DFT results

PET-OMat-S+D3(BJ) (machine-learned potential) run on Li5PH2 in P4/mmm finished: volume of the unit cell (8 atoms) = 98.63 Å³
PBEsol run on monoclinic HfNb2O8Zr in Cm, no. 8 finished: unit cell volume = 314.0 Å³, number of atoms in the cell = 24, volume per atom = 13.08 Å³
PBE+U run on monoclinic Ba2Mn3O5 in C2/m, no. 12 finished: unit cell volume (Z = 2) = 310.2 Å³, volume per atom = 15.51 Å³
HSE06 run on Zn4PdO6 in C2/m finished: cell volume (22 atoms) = 236.7 Å³
PBEsol run on hexagonal La2NiPdPt8 in P6/mmm, no. 191 finished: unit cell volume (Z = 2) = 426.7 Å³, volume per atom = 17.78 Å³
PET-OMAD-S (machine-learned potential) run on Hf2Ti3VN6 in Cm finished: volume of the conventional unit cell (Z = 2) = 239.1 Å³
HSE06 run on tetragonal GeTi2Zn in I4/mmm, no. 139 finished: unit cell volume (Z = 2) = 121.5 Å³
PBE run on orthorhombic HfTa4C5 (tetratantalum hafnium pentacarbide) in Immm, no. 71 finished: unit cell volume = 229.2 Å³, number of formula units Z = 2
PBE run on monoclinic BrInSb2Se4 in C2/m, no. 12 finished: cell volume V = 948.8 Å³, number of atoms in the cell = 32
PBEsol run on TaMo2N3 in P-62m finished: cell volume V (Z = 1) = 60.91 Å³
r²SCAN+rVV10 run on SiP2O7 in P63/m finished: cell volume = 228.8 Å³, number of atoms in the cell = 20
AM05 run on szomolnokite (FeSO4·H2O) in C2/c, no. 15 finished: unit-cell volume = 369.7 Å³, number of atoms in the cell = 36, volume per atom = 10.27 Å³
PBEsol run on monoclinic Co3GePdSi3 in Pm, no. 6 finished: unit-cell volume = 99.77 Å³, number of formula units Z = 1
r²SCAN+rVV10 run on monoclinic BiGaO5Zr in C2, no. 5 finished: unit cell volume (Z = 4) = 408.3 Å³
r2SCAN run on FeGa2SeS3 in P1 finished: volume of the conventional unit cell (Z = 1) = 153.9 Å³
r²SCAN+rVV10 run on tetragonal BrClCsLi in P4/nmm, no. 129 finished: volume of the conventional unit cell = 237.4 Å³, number of formula units Z = 2, volume per atom = 29.67 Å³